First-principles data

DFT (r2SCAN) gives paracostibite CoSSb a S_vib(50 K) of 4.2 J/(mol K), a S_vib(100 K) of 19.2 J/(mol K), a S_vib(200 K) of 51.9 J/(mol K), a S_vib(298 K) of 77.4 J/(mol K), a S_vib(600 K) of 126.6 J/(mol K) and a S_vib(1000 K) of 164.1 J/(mol K). r2SCAN+rVV10 gives gamma-O2Se a S_vib(50 K) of 8.1 J/(mol K), a S_vib(100 K) of 22.2 J/(mol K), a S_vib(200 K) of 48.3 J/(mol K), a S_vib(298 K) of 69.0 J/(mol K), a S_vib(600 K) of 113.1 J/(mol K) and a S_vib(1000 K) of 149.4 J/(mol K). In the lab, O2Se (P42/mbc) shows a standard entropy of 15.94 cal/(mol K) (298 K). r2SCAN+rVV10 gives Ge2P4Sr3 (P2_1/c) a S_vib(50 K) of 27.9 J/(mol K), a S_vib(100 K) of 92.7 J/(mol K), a S_vib(200 K) of 205.2 J/(mol K), a S_vib(298 K) of 284.4 J/(mol K), a S_vib(600 K) of 434.7 J/(mol K) and a S_vib(1000 K) of 548.1 J/(mol K). DFT (r2SCAN) gives scheelite-type AsNdO4 a S_vib(50 K) of 6.6 J/(mol K), a S_vib(100 K) of 28.2 J/(mol K), a S_vib(200 K) of 75.0 J/(mol K), a S_vib(298 K) of 114.6 J/(mol K), a S_vib(600 K) of 202.2 J/(mol K) and a S_vib(1000 K) of 273.6 J/(mol K). DFT (r2SCAN) gives intermetallic TmTl3 (Pm-3m) a S_vib(50 K) of 58.8 J/(mol K), a S_vib(100 K) of 117.6 J/(mol K), a S_vib(200 K) of 184.0 J/(mol K), a S_vib(298 K) of 223.2 J/(mol K), a S_vib(600 K) of 292.8 J/(mol K) and a S_vib(1000 K) of 343.6 J/(mol K). DFT (r2SCAN) predicts that Bi3InO6 (bismuth indium oxide) (R-3) has a S_vib(50 K) of 40 J/(mol K), a S_vib(100 K) of 102 J/(mol K), a S_vib(200 K) of 208 J/(mol K), a S_vib(298 K) of 288 J/(mol K), a S_vib(600 K) of 448 J/(mol K) and a S_vib(1000 K) of 572 J/(mol K). r2SCAN+rVV10 gives Ba2ZnAs2 (barium zinc arsenide) (Cmc2_1) a S_vib(50 K) of 35.0 J/(mol K), a S_vib(100 K) of 91.0 J/(mol K), a S_vib(200 K) of 167.0 J/(mol K), a S_vib(298 K) of 214.5 J/(mol K), a S_vib(600 K) of 300.5 J/(mol K) and a S_vib(1000 K) of 364.0 J/(mol K). DFT (r2SCAN) predicts that LaRuGe (lanthanum ruthenium germanide) (P4/nmm) has a S_vib(50 K) of 13.8 J/(mol K), a S_vib(100 K) of 41.1 J/(mol K), a S_vib(200 K) of 83.4 J/(mol K), a S_vib(298 K) of 111.3 J/(mol K), a S_vib(600 K) of 162.3 J/(mol K) and a S_vib(1000 K) of 200.1 J/(mol K).